DFT results

1. CrTiMoO6 (space group P42nm): r²SCAN+U mean atomic spin moment of chromium including its induced spin density 3 μ_B, mean atomic spin moment of molybdenum including its induced spin density 1 μ_B
2. iron oxyfluoride (space group P21/c): r²SCAN mean atomic spin moment of iron including its induced spin density 4.68 μ_B
3. Zr2VMn3 (space group P63/mmc): r²SCAN mean atomic spin moment of vanadium including its induced spin density 2.05 μ_B, mean atomic spin moment of manganese including its induced spin density 2.03 μ_B
4. KCoRhCl6 (space group C2): r²SCAN+U+rVV10 mean atomic spin moment of cobalt including its induced spin density 3 μ_B
5. manganese phosphorus trisulfide (space group P-31m): r²SCAN mean atomic spin moment of manganese including its induced spin density 4.93 μ_B
6. NaEuMnH6 (space group F-43m): r²SCAN+U mean atomic spin moment of europium including its induced spin density 6.99 μ_B, mean atomic spin moment of manganese including its induced spin density 1.98 μ_B
7. EuGe3 (space group P63/mmc): r²SCAN+U mean atomic spin moment of europium including its induced spin density 7.02 μ_B
8. NaV2O4 (space group C2/c): r²SCAN+U mean atomic spin moment of vanadium including its induced spin density 1.5 μ_B
9. NaLaEuF6 (space group P3): r²SCAN+U mean atomic spin moment of europium including its induced spin density 6.99 μ_B
10. CrSbF4 (space group Pmn21): r²SCAN+U mean atomic spin moment of chromium including its induced spin density 3 μ_B
11. ZrCrFe (space group C2/m): r²SCAN mean atomic spin moment of iron including its induced spin density 1.65 μ_B
12. Rb2TcO4 (space group Pnma): r²SCAN mean atomic spin moment of technetium including its induced spin density 1 μ_B